First-principles data

A chromium atom occupying a silicon lattice site (Cr_Si) in ordered BeSiAs1.5P0.5 in C2, no. 5 was studied in the study of a defect (r2SCAN, along one configuration coordinate), where its full width at half-maximum (FWHM) of the defect-related PL band at 300 K equals 0.23 eV and its Huang–Rhys parameter S of the defect center equals 5.4.